| Crystal | Space group | Method | Remark | E_form [eV per atom] |
|---|---|---|---|---|
| NaZn2AlS4 | I-42m | TM | doubtful: it includes the strain energy of another functional's geometry | -0.97 |
| Cs3MoF8 | I-42m | r2SCAN+U | - | -2.93 |
| Ag2Ga2Te3Se | C2 | r2SCAN+rVV10 | - | -0.35 |
| Mg3TiPt2 | Fd-3m | r2SCAN meta-GGA | - | -0.78 |